Compound; Space group; Functional; Magnitude of the Ni quadrupole coupling constant [MHz]; Highest Ni NQR frequency [MHz]
CoNiPt₂; No. 123; r2SCAN meta-GGA; 7.66; 3.83